{"formula": "Pt3PdGeSi3", "sg": "Pm", "case": "+1.5% biaxial strain in the (100) plane", "xc": "PBEsol", "density of states N(E) averaged over approximately EF ± 0.2 eV [states/eV per atom]": 0.259, "elastic strain energy [meV per atom]": 4.917, "mean in-plane normal stress in the tension-positive convention [GPa]": 3.756}